Crystal; Space group; Method; Result; experimental value
tetragonal CdNa2O4Si; I-42m, no. 121; r2SCAN; "shear modulus 31 GPa; Young's modulus 82 GPa"; -
cubic BaPPd; P213, no. 198; r2SCAN; "shear modulus 26.3 GPa; Young's modulus 70.3 GPa; Poisson ratio 0.34; density 6.35 g/cm³; hydrostatic bulk modulus 72.8 GPa; universal anisotropy index 0.69"; -
Y3IrPt2In3; P-62m; r2SCAN; "shear modulus 32.5 GPa; Young's modulus 88.9 GPa; Poisson ratio 0.37; density 10.2 g/cm³; hydrostatic bulk modulus 111 GPa; universal anisotropy index 0.72"; -
β-PbO; Pbcm; r²SCAN+rVV10; "shear modulus 15 GPa; Young's modulus 38 GPa"; -
orthorhombic CoNbPt2; Pmmn, no. 59; r2SCAN; "shear modulus 102 GPa; Young's modulus 269 GPa; Poisson ratio 0.32; density 15.3 g/cm³; hydrostatic bulk modulus 243 GPa; universal anisotropy index 0.34"; -
rhombohedral tantalum (Ta); R-3m, no. 166; r2SCAN; "shear modulus 40 GPa; Young's modulus 113 GPa"; Ta (Im-3m): shear modulus = 69 GPa (0 K), Young's modulus = 190 GPa (wire, 0.08 mm diameter)
ZnS; P3m1; r2SCAN; "shear modulus 35.6 GPa; Young's modulus 92.8 GPa; Poisson ratio 0.30; density 4.13 g/cm³; hydrostatic bulk modulus 78.5 GPa; universal anisotropy index 0.58"; "ZnS (F-43m): Young's modulus = 74 GPa (polycrystal, standard CVD); ZnS (phase not stated): Poisson's ratio = 0.29; ZnS (sphalerite, F-43m): bulk modulus = 77.1 GPa (298 K, adiabatic); ZnS (wurtzite, P63mc): density = 4 g/cm³ (specific gravity); ZnS (β, F-43m): shear modulus = 31.2 GPa"
BaHf4(PO4)6; R-3; r2SCAN; "shear modulus 50.2 GPa; Young's modulus 119 GPa; Poisson ratio 0.19; density 4.58 g/cm³; hydrostatic bulk modulus 57.9 GPa; universal anisotropy index 1.1"; -